Co2KN2 (No. 140) by r2SCAN+rVV10 => total magnetic moment per atom 0.0 μ_B/atom